DFT results

Be37Si5P26 (space group C222) by SCAN => ρ_calc 2.29 g cm⁻³
Ti4CN3 (space group R-3m) by r²SCAN with the coupling to phonons => Sommerfeld constant from r2SCAN with any spin-orbit coupling correction included 10.51 mJ/(mol K²)
amorphous La32Zr29Mg21Hf18 oxide by r²SCAN+rVV10 (remark: a learned potential made the glass) => electronic dielectric constant 4.18, zero-frequency dielectric constant 21.8
κ-Mo4Zr9S by r2SCAN => volume 20.4 Å3/atom